r²SCAN predicts that LaMg2Al10 (space group Fmmm, no. 69) has an energy above hull (E_hull) of 77 meV/atom, an energy of cohesion of 3.41 eV/atom, a total DOS at the Fermi energy of 0.44 per eV per atom, a band value of the electronic specific heat coefficient of 13.5 mJ/(mol K²) and a ρ_calc of 3.12 g/cc.
r2SCAN+U, quasi-harmonic to first order, at constant pressure, with the electrons' part, if any predicts that CaMn3O4 (space group Pm-3m) has an isobaric heat capacity Cp at 300 K from r2SCAN with a Hubbard U correction of 176.0 J/(mol K).
r²SCAN predicts that Y11Co4Zn9 (space group Cmmm, no. 65) has an energy above hull (E_hull) of 42 meV/atom, an energy of cohesion of 3.51 eV/atom, a total DOS at the Fermi energy of 0.56 per eV per atom, a band value of the electronic specific heat coefficient of 31.9 mJ/(mol K²) and a ρ_calc of 5.90 g/cc.
r²SCAN gives La4Ag3In2 (space group C2/m, no. 12) an energy above hull (E_hull) of 41 meV/atom, an energy of cohesion of 3.65 eV/atom, a total DOS at the Fermi energy of 0.61 per eV per atom, a band value of the electronic specific heat coefficient of 13.05 mJ/(mol K²) and a ρ_calc of 7.40 g/cc.
PBEsol+DMFT gives SrCuFeB2 (space group I-4m2, no. 119) an electronic specific-heat coefficient γ of 11.140 mJ/(mol K²).
PBEsol+DMFT gives Ta4ZrVN6 (space group P-6) an electronic specific-heat coefficient γ of 5.60 mJ/(mol K²).
PBEsol+DMFT predicts that ZrTa2MoSi2 (space group Fmm2, no. 42) has an electronic specific-heat coefficient γ of 7.716 mJ/(mol K²).
r2SCAN+U+rVV10 predicts that MnOAt2 (space group C2/m, no. 12) has an energy above hull (E_hull) of 288 meV/atom, a total DOS at the Fermi energy of 0.15 per eV per atom, a band value of the electronic specific heat coefficient of 1.40 mJ/(mol K²), a ρ_calc of 6.81 g/cc and a SOC-corrected formation energy of -0.688 eV/atom.
Experimentally, Pd4Se (P-421c) has a heat capacity of 137 J/(mol K) (298.15 K, calorimetry). r²SCAN gives Pd4Se (space group P-421c, no. 114) a C_V at 50 K of 51.0 J/(mol K), a C_V at 100 K of 93.0 J/(mol K), a C_V at 200 K of 115.0 J/(mol K), a C_V at 298 K of 120.0 J/(mol K), a C_V at 600 K of 123.5 J/(mol K) and a C_V at 1000 K of 124.5 J/(mol K).
GGA-PBEsol gives Ti2MoSi6 (space group C222, no. 21) a lowest zone-centre optic mode frequency (negative when imaginary) of 137.1 cm-1, an orientation-averaged linear thermal expansion coefficient α_L(300 K) of 7.770 10⁻⁶/K, a Grüneisen constant γ at 300 K of 1.551, a Cp (300 K) of 194.76 J/(mol K) and a S(298.15 K) of 180.54 J/(mol K).
PBEsol+DMFT at 600 K with a fixed double counting predicts that ZrTi2 (space group P6/mmm) has a DMFT magnetic-ion character of the band-edge states (lesser of the two edge values, 0 if there is no gap or a broad band defines it) of 0.00 % and an electronic heat capacity coefficient by DMFT of 9.45 mJ/(mol K²).
PBEsol+DMFT predicts that RhCu (space group R-3m, no. 166) has an electronic specific-heat coefficient γ of 7.948 mJ/(mol K²).